Ba2ZrSnO6 (#225); r²SCAN; mean net atomic charge of Ba from Bader analysis 1.58 e; mean net atomic charge of Zr from Bader analysis 2.64 e; mean net atomic charge of Sn from Bader analysis 2.56 e; mean net atomic charge of O from Bader analysis -1.39 e
MgZr2TiC (#123); r²SCAN; intensity reflection coefficient at 450 nm 45 %; intensity reflection coefficient at 550 nm 50 %; intensity reflection coefficient at 633 nm 48 %; intensity reflection coefficient at 650 nm 48 %
Ba3Ir4Si16 (#139); r²SCAN; intensity reflection coefficient at 450 nm 41 %; intensity reflection coefficient at 550 nm 47 %; intensity reflection coefficient at 633 nm 50 %; intensity reflection coefficient at 650 nm 51 %
Mg3Au2Bi (#123); r²SCAN; elastic stiffness C11 99.6 GPa; elastic stiffness C12 61.8 GPa; elastic stiffness C13 48.4 GPa; elastic stiffness C33 87.9 GPa; elastic stiffness C44 3.9 GPa; elastic stiffness C66 32.6 GPa
HfNbGa2 (#38); r²SCAN; partial DOS of Hf 5d states at EF per eV and Hf atom 0.71; partial DOS of Nb 4d states at EF per eV and Nb atom 0.97; partial DOS of Ga 4s states at EF per eV and Ga atom 0.008; partial DOS of Ga 4p states at EF per eV and Ga atom 0.10
FeIrGa (#189); GGA-PBEsol; volume per atom 14 A^3/atom
Ta2Si3C2Ge3 (#160); r²SCAN; density of states within about 0.2 eV of the Fermi energy 0.519 states/eV per atom
Cr(SO4)2 (#12); r2SCAN+U+rVV10 (remark: In frozen waves, with the same functional and other k-points, the mode nearest to the one at 76 cm⁻¹ lies at 92, so that frequency is doubtful; In frozen waves, with the same functional and other k-points, the mode nearest to the one at 1591 cm⁻¹ lies at 1324, so that frequency is doubtful); relative change in cell parameter a (%) for a relative volume change of 1% 0.42; axial strain εb (%) at a volume strain of 1% 0.53; relative change in cell parameter c (%) for a relative volume change of 1% 0.04